Computed values

TiSb/SiGe (110) | r2SCAN | interfacial energy γ: 0.87 J m-2